MACE-MPA-0 (machine-learned potential) predicts that Pd₄Ni₂Mg₃Sb₃ [Imm2] has a unit cell volume (24 atoms) of 397.4 Å³.

r2SCAN meta-GGA predicts that CrGe₂SeS₂ [Immm] has a unit cell volume of 231.2 Å³, a number of atoms in the cell of 12 and a volume per atom of 19.27 Å³.

PET-OMAD-S (machine-learned potential) predicts that tetragonal LaC2 [I4/mmm] has a unit cell volume (Z = 2) of 99.41 Å³.

PET-OMat-S (machine-learned potential) predicts that InWO₄ [P-3m1] has a unit cell volume of 232.4 Å³, a number of atoms in the cell of 12 and a volume per atom of 19.37 Å³.